Calculated properties

hexagonal intermetallic CoCuHg4 in P6222 was studied in DFT-PBE, where its unit cell volume (18 atoms) equals 353.7 Å³. Within DFT-HSE06, cubic CsO4Br in F-43m is found to have a unit cell volume (24 atoms) of 569.8 Å³. Within DFT-r2SCAN, tetragonal potassium barium niobium oxide KBa2Nb3O10 in I4mm is found to have a unit cell volume of 471.7 Å³ and a number of formula units Z of 2. Within rMS-RPBEl, Ag2ZnGeSe4 in I-4 is found to have a unit cell volume (Z = 2) of 406.5 Å³ and a volume per atom of 25.41 Å³.